DFT results

Within r²SCAN+rVV10, Ba8NiPt3 in R-3m is found to have a conventional cell volume (hexagonal axes) of 1577 Å³ and a number of formula units Z of 3.
Within r²SCAN, YNi3Pt2 in #191 is found to have a conventional cell volume of 92.04 Å³ and a number of formula units Z of 1.